Compound & Symmetry & Theory & Result \\
\hline
Cr$_4$GaNiS$_8$ & #216 & r2SCAN meta-GGA & elastic constant C$_{11}$ 155 GPa; elastic constant C$_{12}$ 62.7 GPa; elastic constant C$_{44}$ 51.8 GPa \\
InCrAsO6 & P42nm & r²SCAN+U & magnitude of the Cr quadrupole coupling constant 30.7 MHz; highest pure quadrupole resonance frequency of chromium 15.5 MHz; EFG tensor eigenvalue V$_{zz}$ for As 1.67 ×10²¹ V/m²; EFG asymmetry (As) 0.89; magnitude of the As quadrupole coupling constant 12.6 MHz; highest pure quadrupole resonance frequency of arsenic 7.08 MHz \\
La3Ag4In2 & C2/m & r2SCAN meta-GGA & elastic constant C$_{44}$ 21.5 GPa; elastic constant C$_{55}$ 20.7 GPa; elastic constant C$_{66}$ 18.1 GPa; elastic constant C$_{15}$ -13.9 GPa; elastic constant C$_{25}$ -10.0 GPa; elastic constant C$_{35}$ -11.9 GPa \\
SnPdNiLaSb & #129 & r2SCAN meta-GGA & imaginary part of the interband dielectric function at 3 eV 11; imaginary part of the interband dielectric function at 5 eV 8.4 \\
PdLi$_2$TeO$_6$ & #34 & r2SCAN meta-GGA & electron effective mass for density of states calculations 9.0 m0; effective conduction band density of states (300 K) 6.7e+20 cm⁻³; spacing of the two lowest CBs 0.00 eV; hole effective mass m$_h$* 5.6 m0; m$_h$* (DOS) 7.0 m0; N$_v$ at room temperature 4.7e+20 cm⁻³ \\
Zr2FeGe & P21/m & r2SCAN meta-GGA & ΔH$_f$ -0.42 eV per atom \\
Hg$_4$MgTe$_5$ & #156 & r²SCAN+rVV10 & average atomic basin volume of magnesium from Bader analysis 7.7 Å3; average atomic basin volume of mercury from Bader analysis 29.7 Å3; average atomic basin volume of tellurium from Bader analysis 43.5 Å3 \\
HgNa$_4$I$_4$ & #87 & r²SCAN+rVV10 & EFG tensor eigenvalue V$_{zz}$ for Na 0.51 ×10²¹ V/m²; EFG asymmetry (Na) 0.15; magnitude of the Na quadrupole coupling constant 1.29 MHz; highest pure quadrupole resonance frequency of sodium 0.648 MHz; EFG tensor eigenvalue V$_{zz}$ for I -2.65 ×10²¹ V/m²; EFG asymmetry (I) 0.12 \\